DFT results

formula; space group; theory; result
vanadium manganese gallium oxide (VMn2GaO6); R3, #146; DFT (PBEsol); conventional cell volume (hexagonal axes, 30 atoms) 299.0 Å³
nickel germanide (Ni2Ge3); Pnma, #62; DFT (r2SCAN); "conventional cell volume (Z = 4) 292.6 Å³; volume per atom 14.63 Å³"